Computed values

We ran PBEsol+DMFT on Zr3PtNiAgAl3 (space group P-6) and found that its Sommerfeld coefficient is 12.222 mJ/(mol K²).

When Ba2NbO4 (space group I4/mmm) is calculated with PBEsol+DMFT, the Sommerfeld coefficient is 12.565 mJ/(mol K²).

We ran PBEsol+DMFT on a (10-10)-oriented surface of CoAg (space group P-3m1, trigonal) (film thickness 7.0 Å) and found that its Sommerfeld coefficient is 43.96 mJ/(mol K²).

We ran PBEsol+DMFT on a sheet of Pd3NiSe8 (space group C2/m) (2 layers) (remark: doubtful: the k-mesh, or the interpolation on it, may be too coarse) and found that its Sommerfeld coefficient is 15.41 mJ/(mol K²).

When the (11-20) surface of ScMoO2 (space group R-3m) (7.6 Å film) is calculated with PBEsol+DMFT, the Sommerfeld coefficient is 8.880 mJ/(mol K²).

When a (001) film of Ta4Mo (≈8-Å-thick layer, film plane {100} in the underlying cubic frame) is calculated with PBEsol+DMFT, the Sommerfeld coefficient is 9.285 mJ/(mol K²).

When ZrV2B6 (space group P6/mmm) is calculated with PBEsol+DMFT, the Sommerfeld coefficient is 10.917 mJ/(mol K²).

We ran PBEsol+DMFT on TiPtGe (space group P4/nmm, tetragonal) and found that its Sommerfeld coefficient is 1.677 mJ/(mol K²).

When ZrTiTe4 (space group P2/m, monoclinic) (pressurized to 1.5 GPa) is calculated with PBEsol+DMFT, the Sommerfeld coefficient is 5.250 mJ/(mol K²).

When NbMn8Ni3 (space group P3m1, trigonal) is calculated with PBEsol+DMFT, the Sommerfeld coefficient is 70.18 mJ/(mol K²).

We ran PBEsol+DMFT on CaCu3O4 (space group Cmmm) and found that its Sommerfeld coefficient is 25.168 mJ/(mol K²).

When La4Pd2Zn2BC (space group I4/mmm, tetragonal) is calculated with PBEsol+DMFT, the Sommerfeld coefficient is 15.15 mJ/(mol K²).

When Ti2VC (space group P63/mmc, hexagonal) is calculated with PBEsol+DMFT, the Sommerfeld coefficient is 17.200 mJ/(mol K²).

We ran PBEsol+DMFT on RhNi2Cu5 (space group C2/m, monoclinic) and found that its Sommerfeld coefficient is 28.072 mJ/(mol K²).

We ran PBEsol+DMFT on Ir3Co4Ni (space group P4mm, tetragonal) and found that its Sommerfeld coefficient is 72.408 mJ/(mol K²).

When Co3Pt2Ni (space group P3m1, trigonal) is calculated with PBEsol+DMFT, the Sommerfeld coefficient is 144.54 mJ/(mol K²).